First-principles data

We ran DFT (PBEsol) on tetragonal Hf$_3$PtRh$_4$ (P4/mmm) and found that its cell volume (8 atoms) is 128.4 Å³.

We ran r2SCAN meta-GGA on hexagonal Cu$_2$Nb (P6/mmm) and found that its cell volume is 40.50 Å³ and its number of formula units Z is 1.

When β-Cs$_2$O$_4$S is calculated with vdW-DF2, the cell volume is 597.8 Å³ and the number of formula units Z is 4.

When Ge3Si2Te5 (Cm) is calculated with r2SCAN meta-GGA, the cell volume (20 atoms) is 538.2 Å³ and the volume per atom is 26.91 Å³.